{"compound": "Be₃S₂O₈Cl₂", "space_group": "#82", "method": "HSE06", "conventional cell volume (60 atoms) [Å³]": 824.4, "volume per atom [Å³]": 13.74}
{"compound": "InY₂", "space_group": "#194", "method": "PET-OMat-S (machine-learned potential)", "conventional cell volume (Z = 2) [Å³]": 170.3, "volume per atom [Å³]": 28.39}
{"compound": "MoTiGdN₄", "space_group": "#36", "method": "r²SCAN", "conventional cell volume [Å³]": 315.8, "number of formula units Z": 4}
{"compound": "Ta4W", "space_group": "I4/m", "method": "PBEsol", "conventional cell volume [Å³]": 172.2, "number of atoms in the cell": 10, "volume per atom [Å³]": 17.22}
{"compound": "HgPbO₃", "space_group": "#167", "method": "PBEsol", "conventional cell volume (hexagonal axes) [Å³]": 422.1, "number of atoms in the cell": 30}
{"compound": "TcRuHf₄Ba₅KO₁₈", "space_group": "#10", "method": "HSE06", "conventional cell volume [Å³]": 414.6, "number of atoms in the cell": 30}
{"compound": "FeBaKH₇", "space_group": "#113", "method": "r²SCAN", "conventional cell volume [Å³]": 254.0, "number of formula units Z": 2}
{"compound": "NaMnScF6", "space_group": "P42nm", "method": "r²SCAN+U", "conventional cell volume [Å³]": 241.6, "number of formula units Z": 2}